| Compound | Symmetry | Functional | Result |
|---|---|---|---|
| K2C2O4·H2O | C2/c | DFT-r2SCAN | C44 12.8 GPa; C55 14.7 GPa; C66 16.6 GPa; C15 -3.9 GPa; C25 -8.4 GPa; C35 -5.1 GPa |
| Ba<sub>2</sub>SrMgO | P4/mmm, no. 123 | vdW-DF | DOS near E<sub>F</sub> (about ±0.4 eV) 0.728 states/eV per atom; G<sub>Hill</sub> 16.95 GPa; polycrystalline Young's modulus (Hill) 43.41 GPa; largest normal-mode wavenumber at the simulation cell's Brillouin-zone center 262.3 cm^-1; Poisson's ratio ν<sub>H</sub> in the Hill approximation 0.280; isotropic aggregate V<sub>P</sub> 3.766 km/s |